DFT results

WY6O12(11-20) slab [No. 148], terminated by Y over O, from the bulk band edges
functional: r2SCAN meta-GGA
surface ionization energy: 4.32 eV

stannous selenide [No. 87], +1.6% biaxial strain parallel to (001), zero out-of-plane strain
functional: r2SCAN meta-GGA
mean electron mass: 0.52 m_e

interface of InAs1−xPx (x = 0.1875) with MgSe, coherently strained to (110)-oriented CdS0.75Te0.25
functional: HSE06 + spin-orbit coupling
remark: this method failed a lab check: barrier for electrons
electron barrier from the first layer into the second: 1.12 eV

Zn4Au4Y3 [No. 71]
functional: r2SCAN meta-GGA
states at the Fermi level: 0.49 per eV per atom

ordered Sn0.25Ge0.75O2 [No. 71], Ge_i
functional: HSE06 hybrid DFT
remark: further charges may be stable
transition level above valence band (+4/+2): 2.17 eV
transition level below conduction band (+4/+2): 1.13 eV
transition level above valence band (+2/+1): 3.23 eV
transition level below conduction band (+2/+1): 0.07 eV
transition level above valence band (+1/0): 3.28 eV
transition level below conduction band (+1/0): 0.02 eV

La4RuCu3 [P4/mmm]
functional: r2SCAN meta-GGA
calculated band gap: 0.00 eV

Ta2Se3(10-1) grown on cubic HfO2(110)
functional: r2SCAN+rVV10
shortest distance across: 2.11 Å
interface dipole: 1.96 eV

Zn2HfMg [No. 160]
functional: r2SCAN meta-GGA
density: 7.81 g/cm³
energy above competing phases: 75 meV/atom
cohesive energy: 2.89 eV/atom
states at Fermi level: 0.47 per eV per atom